Computed values

| formula | symmetry | theory | N(EF) including spin-orbit coupling [per eV per atom] |
|---|---|---|---|
| TmPdBi | F-43m | r2SCAN | 0.017 |